Zr₂TiZn (space group P4/mmm) | WC | formation energy: -0.1 eV per atom
AlSi₂C₂N (space group P6₃mc) | HSE | computed least direct gap: 5.37 eV
SrThF₆ (space group Fm3̄m) | r2SCAN + SOC | valence spin splitting: 0.00 meV | valence spin splitting coefficient α: 0.00 eV Å | conduction spin splitting: 0.00 meV | conduction spin splitting coefficient α: 0.00 eV Å
Ca₃Al₂P₄ (space group C2/c), interstitial P (Pᵢ), in the growth regime where the defect forms most readily | r2SCAN with HSE06 band edges | formation energy with Fermi level in mid gap: 1.40 eV